## GaGe3Ti2 in Amm2
PBEsol with the coupling to phonons results
Sommerfeld coefficient γ: 5.55 mJ/(mol K²)

## Lu5SbTe5 in C2/m
PBEsol with the coupling to phonons results
Sommerfeld coefficient γ: 9.79 mJ/(mol K²)